{"formula": "YGe(001) [Cmcm] on B₆P(011̄2) [R3̄m]", "xc": "r2SCAN+rVV10 with HSE06 band edges", "remark": "this method failed a lab check: a barrier's change between two metals on one substrate", "n-type Schottky barrier height [eV]": 1.12, "p-type Schottky barrier height [eV]": 2.09}
{"formula": "Ba3ScHf2O9", "sg": "P-3m1", "xc": "DFT-HSE06", "theoretical single-spin-channel band gap [eV]": 5.75}
{"formula": "SrBi₂Cu₂O₄Te₂", "sg": "I4/mmm", "xc": "r2SCAN+rVV10", "minimum Bi–O interatomic distance [Å]": 2.18, "minimum Sr–O interatomic distance [Å]": 2.55, "minimum Cu–Te interatomic distance [Å]": 2.59}
{"formula": "Hf₂Pt₂GaSb", "sg": "I4̄2d", "xc": "r2SCAN + spin-orbit coupling", "remark": "The undoped crystal's own electrons and holes change the coefficient by 10 μV/K or more up to 10¹⁸ per cm³ at 900 K, and the second set's often at heavier doping and lower temperature too. Those values hang on the gap, and on giving electrons and holes the same relaxation time. HSE06 gives these bands a gap of 1.20 eV", "σ/τ (undoped, 600 K) [×10¹⁸ per Ω m s]": 0.00048, "σ/τ (undoped, 900 K) [×10¹⁸ per Ω m s]": 0.023}
{"formula": "Lu₅Pd₂Sb", "sg": "I4/mcm", "xc": "DFT-r2SCAN", "stiffness matrix element C11 [GPa]": 115, "stiffness matrix element C12 [GPa]": 55.7, "stiffness matrix element C13 [GPa]": 68.5, "stiffness matrix element C33 [GPa]": 91.6, "stiffness matrix element C44 [GPa]": 47.9, "stiffness matrix element C66 [GPa]": 26.9}
{"formula": "Rb₂PbSb₂", "sg": "Ibam", "xc": "DFT-PBEsol", "theoretical band gap [eV]": 0.2}
{"formula": "Sn₀.₀₆₂₅Si₀.₉₃₇₅/Sn₀.₁₂₅Ge₀.₈₇₅ heterojunction, strained to Si₀.₅₉₃₇₅Ge₀.₄₀₆₂₅ (001)", "xc": "HSE06 + spin-orbit coupling", "conduction band offset of Sn0.125Ge0.875 with respect to Sn0.0625Si0.9375 [eV]": 0.369, "valence band offset of Sn0.0625Si0.9375 with respect to Sn0.125Ge0.875 [eV]": -1.01, "theoretical band gap Eg of Sn0.0625Si0.9375 [eV]": 0.910}
{"formula": "Sn2SeS3", "sg": "P-1", "xc": "r2SCAN+rVV10", "ΔE_hull [meV/atom]": 8, "cohesive energy per atom [eV atom⁻¹]": 3.64, "volumetric mass density [g/cm³]": 4.71, "formation energy per atom including spin-orbit coupling [eV atom⁻¹]": -0.489}